Simulation summary

compound; symmetry; case; theory; remark; result
ordered Sr₀.₅Ca₀.₅O₂; C2/m, No. 12; mobile electrons; HSE06+SOC; -; "Seebeck coefficient at 900 K and a carrier concentration of 1e+18 cm⁻³ -734 μV K⁻¹; Seebeck coefficient at 900 K and a carrier concentration of 1e+19 cm⁻³ -536 μV K⁻¹; Seebeck coefficient at 900 K and a carrier concentration of 1e+20 cm⁻³ -338 μV K⁻¹; Seebeck coefficient at 900 K and a carrier concentration of 1e+21 cm⁻³ -146 μV K⁻¹"
LiBeN; P2₁/c, No. 14; mobile electrons; HSE06+SOC; -; "Seebeck coefficient at 900 K and a carrier concentration of 1e+18 cm⁻³ -570 μV K⁻¹; Seebeck coefficient at 900 K and a carrier concentration of 1e+19 cm⁻³ -372 μV K⁻¹; Seebeck coefficient at 900 K and a carrier concentration of 1e+20 cm⁻³ -186 μV K⁻¹"
Na3As-type Na₃P; -; holes in the valence band; r2SCAN+SOC; The undoped crystal's own electrons and holes change the coefficient by 10 μV/K or more up to 10¹⁸ per cm³ at 900 K, and the second set's often at heavier doping and lower temperature too. Those values hang on the gap, and on giving electrons and holes the same relaxation time. r2SCAN usually makes a gap too narrow. HSE06 gives these bands a gap of 1.08 eV; "Seebeck coefficient at 900 K and a carrier concentration of 1e+18 cm⁻³ 377 μV K⁻¹; Seebeck coefficient at 900 K and a carrier concentration of 1e+19 cm⁻³ 622 μV K⁻¹; Seebeck coefficient at 900 K and a carrier concentration of 1e+20 cm⁻³ 431 μV K⁻¹; Seebeck coefficient at 900 K and a carrier concentration of 1e+21 cm⁻³ 236 μV K⁻¹"
CaB₂O₄-I; -; holes in the valence band; r2SCAN+SOC; -; "Seebeck coefficient at 900 K and a carrier concentration of 1e+18 cm⁻³ 822 μV K⁻¹; Seebeck coefficient at 900 K and a carrier concentration of 1e+19 cm⁻³ 624 μV K⁻¹; Seebeck coefficient at 900 K and a carrier concentration of 1e+20 cm⁻³ 426 μV K⁻¹; Seebeck coefficient at 900 K and a carrier concentration of 1e+21 cm⁻³ 232 μV K⁻¹"
AgBiW₂O₈; C2/m, No. 12; mobile electrons; r2SCAN+SOC; -; "Seebeck coefficient at 900 K and a carrier concentration of 1e+18 cm⁻³ -703 μV K⁻¹; Seebeck coefficient at 900 K and a carrier concentration of 1e+19 cm⁻³ -504 μV K⁻¹; Seebeck coefficient at 900 K and a carrier concentration of 1e+20 cm⁻³ -306 μV K⁻¹; Seebeck coefficient at 900 K and a carrier concentration of 1e+21 cm⁻³ -113 μV K⁻¹"
CaSn₂Se₃; Immm, No. 71; mobile electrons; r2SCAN+SOC; The undoped crystal's own electrons and holes change the coefficient by 10 μV/K or more up to 10¹⁸ per cm³ at 600 K and up to 10¹⁹ at 900 K, and the second set's often at heavier doping and lower temperature too. Those values hang on the gap, and on giving electrons and holes the same relaxation time. r2SCAN usually makes a gap too narrow. HSE06 gives these bands a gap of 0.72 eV; "Seebeck coefficient at 900 K and a carrier concentration of 1e+18 cm⁻³ -143 μV K⁻¹; Seebeck coefficient at 900 K and a carrier concentration of 1e+19 cm⁻³ -401 μV K⁻¹; Seebeck coefficient at 900 K and a carrier concentration of 1e+20 cm⁻³ -241 μV K⁻¹; Seebeck coefficient at 900 K and a carrier concentration of 1e+21 cm⁻³ -95 μV K⁻¹"
high cristobalite (SiO₂); -; mobile electrons; HSE06+SOC; -; "Seebeck coefficient at 900 K and a carrier concentration of 1e+18 cm⁻³ -571 μV K⁻¹; Seebeck coefficient at 900 K and a carrier concentration of 1e+19 cm⁻³ -374 μV K⁻¹; Seebeck coefficient at 900 K and a carrier concentration of 1e+20 cm⁻³ -186 μV K⁻¹"
Ba2HoNbO6; Fm-3m; holes; r2SCAN+SOC; -; "Seebeck coefficient at 900 K and a carrier concentration of 1e+18 cm⁻³ 858 μV K⁻¹; Seebeck coefficient at 900 K and a carrier concentration of 1e+19 cm⁻³ 660 μV K⁻¹; Seebeck coefficient at 900 K and a carrier concentration of 1e+20 cm⁻³ 462 μV K⁻¹; Seebeck coefficient at 900 K and a carrier concentration of 1e+21 cm⁻³ 264 μV K⁻¹"
Bi₂OS₂; P4/nmm, No. 129; mobile electrons; r2SCAN+SOC; The undoped crystal's own electrons and holes change the coefficient by 10 μV/K or more up to 10¹⁸ per cm³ at 600 K and up to 10¹⁹ at 900 K, and the second set's often at heavier doping and lower temperature too. Those values hang on the gap, and on giving electrons and holes the same relaxation time. r2SCAN usually makes a gap too narrow. HSE06 gives these bands a gap of 0.64 eV; "Seebeck coefficient at 900 K and a carrier concentration of 1e+18 cm⁻³ -89 μV K⁻¹; Seebeck coefficient at 900 K and a carrier concentration of 1e+19 cm⁻³ -261 μV K⁻¹; Seebeck coefficient at 900 K and a carrier concentration of 1e+20 cm⁻³ -186 μV K⁻¹; Seebeck coefficient at 900 K and a carrier concentration of 1e+21 cm⁻³ -69 μV K⁻¹"
Mg2InSbO6; R3; holes; HSE06+SOC; -; "Seebeck coefficient at 900 K and a carrier concentration of 1e+18 cm⁻³ 882 μV K⁻¹; Seebeck coefficient at 900 K and a carrier concentration of 1e+19 cm⁻³ 683 μV K⁻¹; Seebeck coefficient at 900 K and a carrier concentration of 1e+20 cm⁻³ 485 μV K⁻¹; Seebeck coefficient at 900 K and a carrier concentration of 1e+21 cm⁻³ 286 μV K⁻¹"
In2SeS2; P-3m1; electrons; r2SCAN+SOC; The undoped crystal's own electrons and holes change the coefficient by 10 μV/K or more up to 10¹⁸ per cm³ at 600 K and up to 10¹⁹ at 900 K, and the second set's often at heavier doping and lower temperature too. Those values hang on the gap, and on giving electrons and holes the same relaxation time. r2SCAN usually makes a gap too narrow. HSE06 gives these bands a gap of 1.02 eV; "Seebeck coefficient at 900 K and a carrier concentration of 1e+18 cm⁻³ -266 μV K⁻¹; Seebeck coefficient at 900 K and a carrier concentration of 1e+19 cm⁻³ -332 μV K⁻¹; Seebeck coefficient at 900 K and a carrier concentration of 1e+20 cm⁻³ -192 μV K⁻¹; Seebeck coefficient at 900 K and a carrier concentration of 1e+21 cm⁻³ -64 μV K⁻¹"
InGaSb2; I-42d; electrons; HSE06+SOC; -; "Seebeck coefficient at 900 K and a carrier concentration of 1e+18 cm⁻³ -248 μV K⁻¹; Seebeck coefficient at 900 K and a carrier concentration of 1e+19 cm⁻³ -205 μV K⁻¹; Seebeck coefficient at 900 K and a carrier concentration of 1e+20 cm⁻³ -160 μV K⁻¹"